- tetragonal germanium(IV) oxide, arsenic incorporated on the germanium sublattice adjacent to arsenic incorporated on the germanium sublattice: HSE06 (remark: shallow levels aren't counted) max. stable charge state 2 e, lowest stable charge state q_min 0 e
- NaCu2UI8 (P-1): r²SCAN+U hull distance 35 meV atom⁻¹, mass per unit volume 4.94 g/cc
- amorphous Ta95Ge5 oxide: r²SCAN+rVV10 (remark: a learned potential made the glass) harmonic lattice specific heat CV at 100 K 0.130 J g⁻¹ K⁻¹, harmonic lattice specific heat CV at 150 K 0.190 J g⁻¹ K⁻¹, harmonic lattice specific heat CV at 200 K 0.235 J g⁻¹ K⁻¹, harmonic lattice specific heat CV at 250 K 0.270 J g⁻¹ K⁻¹, harmonic lattice specific heat CV at room temperature 0.296 J g⁻¹ K⁻¹, harmonic lattice specific heat CV at 400 K 0.332 J g⁻¹ K⁻¹
- MgNbGe (P4/nmm): r2SCAN ħω_p (intraband, unscreened) 4.03 eV, lowest bare plasma energy over all polarisations 1.67 eV, position of the lowest plasmon resonance 16.94 eV, solar-weighted absorptance of an optically thick sample 52 %, VLT (10 nm film) 21 %, spectral width of the hyperbolic regime 0.37 eV
- BaZrO3 (barium zirconium oxide) (I4/mcm), niobium incorporated on the zirconium sublattice: r²SCAN with HSE06 band edges (remark: further charges may be stable) unpaired electron count at charge +1 0.00, unpaired electron count at charge 0 1
- Bi6ZnO7(PO4)2 (C2), hydrogen in an interstitial position: HSE06 (-/+) level relative to the valence band maximum 3.31 eV, (-/+) level's depth below the conduction band minimum 0.75 eV
- Ba3CeAl2O8 (P-3m1): r2SCAN n(Ba 5p) per atom summed over filled states 5.9, barycentre of the filled part of the Ba 5p band referenced to the valence band edge Ev -11.03 eV, n(Ce 5d) per atom summed over filled states 1.6, barycentre of the filled part of the Ce 5d band referenced to the valence band edge Ev -3.23 eV, n(Ce 4f) per atom summed over filled states 0.9, barycentre of the filled part of the Ce 4f band referenced to the valence band edge Ev -1.99 eV
- Mn2Pd4InSb (R-3m): r2SCAN d ln μ/d ln V of the magnetic moment μ 0.28, bulk modulus B 135 GPa